At the r2SCAN meta-GGA level, BaTi2F10 in C2/c (remark: without LO-TO splitting) shows a top optical phonon of 683 cm-1.

At the HSE12s level, HfFeGa5 in P4/mmm (ε_[100] = -3.6%, uniaxial) (remark: without LO-TO splitting) shows a top optical phonon of 335 cm-1.

According to DFT-LDA, AgAuSrO2 in C2/c (remark: without LO-TO splitting) has a top optical phonon of 577 cm-1.

According to r2SCAN+D3(BJ), InGa3Te3S in P3m1 (P = 1 GPa) (remark: without LO-TO splitting) has a top optical phonon of 297 cm-1.

At the DFT (PBEsol) level, MnAgGa2Te4 in I-42m (remark: without LO-TO splitting) shows a top optical phonon of 204 cm-1.

At the PET-MAD-S 1.6 (machine-learned potential) level, Rb3AlF6 in I4/mmm (remark: without LO-TO splitting) shows a top optical phonon of 631 cm-1.

At the PET-MAD-S 1.6+D3(BJ) (machine-learned potential) level, Te4Sb3AsI4 in Cm (remark: without LO-TO splitting) shows a top optical phonon of 185 cm-1.

At the r2SCAN meta-GGA level, Mg2SeTe in P3m1 (at 4.5 GPa) (remark: without LO-TO splitting) shows a top optical phonon of 334 cm-1.

According to vdW-DF-cx, CS14 in R-3m (P = 6 GPa) (remark: without LO-TO splitting) has a top optical phonon of 1504 cm-1.

At the r2SCAN meta-GGA level, ZnCd2Se3 in P3m1 (-2% uniaxial strain along [0001]) (remark: without LO-TO splitting) shows a top optical phonon of 235 cm-1.

At the r2SCAN meta-GGA level, FeCo6Ga5 in Cmmm (remark: without LO-TO splitting) shows a top optical phonon of 281 cm-1.

At the r2SCAN meta-GGA level, BiRhS in P2_13 (remark: without LO-TO splitting) shows a top optical phonon of 312 cm-1.

At the DFT (PBEsol) level, MgNi3S4 in P-43m (at the lattice parameters of MnNi3S4) (remark: without LO-TO splitting) shows a top optical phonon of 460 cm-1.

At the rVV10 level, Sc3AsS2Se4 in Cm (ε_[010] = +1.5%, uniaxial) (remark: without LO-TO splitting) shows a top optical phonon of 302 cm-1.

At the r2SCAN meta-GGA level, Y6WO12 in R-3 (-1.2% uniaxial strain along [0001]) (remark: without LO-TO splitting) shows a top optical phonon of 806 cm-1.

At the r2SCAN meta-GGA level, BaCu4As2 in Cmmm (remark: without LO-TO splitting) shows a top optical phonon of 248 cm-1.

At the SevenNet-0 (machine-learned potential) level, TaNbBi2O10 in Amm2 (remark: without LO-TO splitting) shows a top optical phonon of 808 cm-1.

At the DFT (PBEsol) level, Pb2SnSe2Te in P-3m1 (ε_biax = +3% in the (10-10) plane) (remark: without LO-TO splitting) shows a top optical phonon of 136 cm-1.

According to PET-OMat-S (machine-learned potential), CaSn4Se5 in R-3m (remark: without LO-TO splitting) has a top optical phonon of 208 cm-1.

According to DFT (PBEsol), CaCu3 in R-3m (remark: without LO-TO splitting) has a top optical phonon of 251 cm-1.

According to HSE06 hybrid DFT, AgCuGa2O4 in P-6m2 (remark: without LO-TO splitting) has a top optical phonon of 744 cm-1.

At the PET-MAD-S 1.6 (machine-learned potential) level, SrCa3Ag6Ga2 in R3m (remark: without LO-TO splitting) shows a top optical phonon of 181 cm-1.

According to MACE-MPA-0 (machine-learned potential), Pb2CdSe2Te in P3m1 (remark: without LO-TO splitting) has a top optical phonon of 150 cm-1.

According to PET-OMAD-S (machine-learned potential), BeCd3Se4 in I-42m (remark: without LO-TO splitting) has a top optical phonon of 454 cm-1.

According to r2SCAN meta-GGA, Ag2AuGaF6 in C2/m (remark: without LO-TO splitting) has a top optical phonon of 557 cm-1.

According to DFT (PBEsol), HfCu2Zn in P4/mmm (at the lattice parameters of TiCu2Zn) (remark: without LO-TO splitting) has a top optical phonon of 251 cm-1.

At the DFT (PBEsol) level, Ag4Au2TaNbS8 in P-4m2 (ε_biax = -3% in the (001) plane, all other strains zero) (remark: without LO-TO splitting) shows a top optical phonon of 383 cm-1.

According to r2SCAN meta-GGA, Ba4N2HCl in R-3m (remark: without LO-TO splitting) has a top optical phonon of 734 cm-1.

At the DFT (PBEsol) level, Ba2Sb in I4/mmm (ε_[110] = -1.5%, uniaxial) (remark: without LO-TO splitting) shows a top optical phonon of 107 cm-1.

According to r2SCAN+rVV10, La3AlCrSe7 in P1 (remark: without LO-TO splitting) has a top optical phonon of 394 cm-1.

According to r2SCAN meta-GGA, Hf4InGa in C2/m (at the lattice parameters of Ti4InGa) (remark: doubtful: it relaxed to a cell whose proportions differ from the given one's by over 8%; without LO-TO splitting) has a top optical phonon of 253 cm-1.

At the r2SCAN meta-GGA level, InAl3Ga2N6 in Cm (ε_biax = -3% in the (001) plane) (remark: without LO-TO splitting) shows a top optical phonon of 809 cm-1.